Y₃Se₂ in P3̄m1, trigonal was studied in hybrid DFT (HSE06), where its sizes of the largest moments within atomic spheres (Y) equals 0.10 μB.